formula  symmetry  theory  result
CaMgO6Sn2  Pmn21, orthorhombic  r2SCAN meta-GGA  unit cell volume (20 atoms) 234.2 Å³
rock-salt CaSe  Fm-3m  r²SCAN+D3(BJ)  unit cell volume 206.0 Å³; number of atoms in the cell 8; volume per atom 25.75 Å³
CoCuNi  P4mm, tetragonal  BEEF-vdW  unit cell volume 68.71 Å³; number of formula units Z 2; volume per atom 11.45 Å³
barium hexafluorozirconate (BaZrF6)  R-3, rhombohedral  DFT (PBE)  unit cell volume (hexagonal axes) 385.0 Å³; number of atoms in the cell 24
copper(II) sulfide (CuS)  F-43m, cubic  r2SCAN meta-GGA  unit cell volume (Z = 4) 138.9 Å³
Nb3Sb2  R-3m  MACE-MPA-0 (machine-learned potential)  unit cell volume (hexagonal axes) 626.6 Å³; number of formula units Z 6; volume per atom 20.89 Å³
Rb2SnCl6  Fm-3m  r²SCAN+rVV10  unit cell volume 1005 Å³; number of atoms in the cell 36
TmMoO4F  P21/c  HSE06 hybrid DFT  unit cell volume (28 atoms) 378.0 Å³
titanium dioxide-OI  Pbca, orthorhombic  HSE06 hybrid DFT  unit cell volume 228.0 Å³; number of atoms in the cell 24
TiTa2Si2  P4/mbm  PET-MAD-S 1.6 (machine-learned potential)  unit cell volume 152.9 Å³; number of atoms in the cell 10
Cd3Sn  Pm-3m, cubic  r²SCAN+rVV10  unit cell volume 91.40 Å³; number of formula units Z 1
cuprous oxide (Cu2O)  Cccm, orthorhombic  r²SCAN+U+rVV10  unit cell volume (72 atoms) 942.5 Å³
AgHgMg2Zn2  C2/m, monoclinic  BEEF-vdW  unit cell volume 235.0 Å³; number of atoms in the cell 12
CdCu2S2Se2Si  Fmm2, orthorhombic  DFT (PBEsol)  unit cell volume 646.8 Å³; number of formula units Z 4; volume per atom 20.21 Å³
NiCu5  P2/m  DFT (PBEsol)  unit cell volume 66.68 Å³; number of formula units Z 1
strontium zirconate (SrZrO3)  R-3, rhombohedral  mBEEF  unit cell volume (hexagonal axes, 30 atoms) 454.1 Å³; volume per atom 15.14 Å³